HSE06 predicts that (NH₄)₂C₈O₄F₄ in C2/m has a theoretical band gap of 4.28 eV.
HSE06 gives Ti₃PbO₇ in P2₁/m a theoretical band gap of 4.57 eV.
GFN1-xTB (tight binding) predicts that Mo₃VS₇Se in Cm (ε_[001] = -2%, uniaxial) has a theoretical band gap of 0.00 eV.
HSE06 gives Cs₂H₆TeO₆Cl₂ in P2₁/c a theoretical band gap of 5.21 eV.
r²SCAN gives NiTeS₂ in R-3m a theoretical band gap of 0.00 eV.
LC-ωPBE gives Al₃In₂As₂Sb₃ in R3m a theoretical band gap of 4.70 eV.
DD-RSH-CAM with spin-orbit coupling gives In₂PbSrGe₈N₁₄ in P-4 a theoretical band gap of 3.01 eV.
HSE06 gives Pb₂KRbCl₆ in Amm2 a theoretical band gap of 3.29 eV.
r²SCAN gives Mn₄Cr₃ in I4/mmm a theoretical band gap of 0.00 eV.
r²SCAN predicts that ZrNbTe4 in C2/m has a theoretical band gap of 0.00 eV.
GW (G0W0@PBE) gives HgK₂Se₂ in I4/mmm a theoretical band gap of 3.26 eV.
HSE06 predicts that Hf₄PrN₆ in Cmcm (remark: 4f levels left out) has a theoretical band gap of 0.00 eV.
HSE06 predicts that V₄Al₂O₉ in C2/c has a theoretical band gap of 2.33 eV.
HSE06 predicts that Cu₂BaS₂ in I4₁/amd has a theoretical band gap of 2.71 eV. In experiments on Cu2BaS2 (phase not stated), the band gap is 2.3 eV.
r²SCAN predicts that NiCo₂MnV₂Sb₃ in Imm2 has a theoretical band gap of 0.00 eV.
GW (G0W0@HSE06) gives SiGeO4 in I-4 a theoretical band gap of 8.82 eV.
HSE06 predicts that SnAg₂CaS₄ in I222 has a theoretical band gap of 1.53 eV.
MS0 gives CsBrF2 in R-3m a theoretical band gap of 3.84 eV.
HSE06 predicts that Cu3Au-type Ir₃Hf (applied [001]–[110] shear of +2.25%) has a theoretical band gap of 0.00 eV.
HSE06 gives gallium niobate in Pnc2 a theoretical band gap of 4.71 eV.
HSE06 predicts that ZnLi₂SiS₂Te₂ in C2 has a theoretical band gap of 2.73 eV.
r²SCAN predicts that YNiSi2 in Cmcm has a theoretical band gap of 0.00 eV.
HSE06 predicts that C₁₆H₁₂CoN₂O₄ in Cc has a theoretical band gap of 2.96 eV.
PBE0 gives inverse spinel NFO in Imma (r2SCAN+U relaxed structure) a theoretical band gap of 3.36 eV.